Calculated properties

r²SCAN gives Hf₅ZrN₆ [P2/m] a unit cell volume (Z = 1) of 139.0 Å³.
PET-MAD-S 1.6 (machine-learned potential) predicts that hcp Al [P63/mmc] has a unit cell volume (2 atoms) of 32.01 Å³.